* GeP2S6 (space group R3): r2SCAN with spin–orbit coupling (remark: The undoped crystal's own electrons and holes change the coefficient by 10 μV/K or more up to 10¹⁸ per cm³ at 900 K, and the second set's often at heavier doping and lower temperature too. Those values hang on the gap, and on giving electrons and holes the same relaxation time. r2SCAN usually makes a gap too narrow. HSE06 gives these bands a gap of 1.79 eV) thermoelectric power of the undoped crystal at 600 K with density-of-states scattering -934 μV K⁻¹, thermoelectric power of the undoped crystal at 900 K with density-of-states scattering -591 μV K⁻¹
* ordered MgAl2Zr0.5Ti0.5N4 (space group P1): r2SCAN bulk modulus K 172 GPa
* SrLiBr3 (space group C2/c): HSE06 calculated minimum direct band gap 5.57 eV, calculated E_g (with SOC) 5.48 eV
* ScCu2GaO4 (space group P-3m1): PBEsol calculated E_g^dir 1.532 eV
* ScMgAu2Zn2 (space group P-3m1): r2SCAN 400–700 nm absorption cross section per volume of a sphere in water in the small-particle limit 22 μm²/μm³, 700–1350 nm absorption cross section per volume of a sphere in water in the small-particle limit 5.3 μm²/μm³
* YZrNO2 (space group I212121): PBEsol V/N 13.1 Å^3/atom
* trihafnium tetranitride (Hf3N4) (space group C2/m): r2SCAN with HSE06 band edges p-type doping limit above the VBM 1.40 eV, n-type Fermi-level limit below the conduction band edge -1.07 eV
* cubic BZO: r2SCAN+rVV10 static dielectric constant 49.9; vs measured: static permittivity 39
* Nb7Ba8O24 (space group P3m1): r2SCAN NN Nb–O separation 1.84 Å, NN Ba–O separation 2.67 Å
* Zn4Cu5Sr2 (space group Fmmm): r2SCAN bare plasma frequency ω_pl 4.55 eV, Fermi-surface rms average of v_F 6.15 ×10⁵ m/s, ρ_0 × λ 16.5 ×10⁻¹⁶ Ω m², plasma frequency along the direction where it is lowest 4.13 eV, maximum plasma energy ħω_p 5.20 eV, ρ × λ (best axis) 13.0 ×10⁻¹⁶ Ω m²
* amorphous LaAlO3, point defect Ti_La, site-to-site average: r2SCAN (remark: the same calculation in HSE06 failed its lab check; a learned potential made the glass) E(+/0) - E_VBM 3.05 eV, E(0/−) - E_VBM 3.91 eV
* Be2Si2P3Bi (space group C2): WC calculated E_g^dir 0.599 eV